DFT results

PET-OMat-S (machine-learned potential) run on rhombohedral Mg2 O6 Sc1 W1 [R3, rhombohedral], ordering with R3 symmetry, 25% of pairs unlike finished: E_rel (reference: R3 ordering, 100% unlike pairs) = 0.884 meV atom⁻¹
HSE06 hybrid DFT run on rhombohedral Cl6 In1 Na2 Sc1 [R3, rhombohedral], ordering with R3 symmetry, 50% of pairs unlike (remark: doubtful: it includes the strain energy of another functional's geometry) finished: E_rel (reference: R3 ordering, 100% unlike pairs) = -4.851 meV atom⁻¹
r2SCAN meta-GGA run on rhombohedral Al2 O6 Sn1 Zn1 [R3, rhombohedral], ordering with R3 symmetry, 46% of pairs unlike finished: E_rel (reference: R3 ordering, 100% unlike pairs) = -25.11 meV atom⁻¹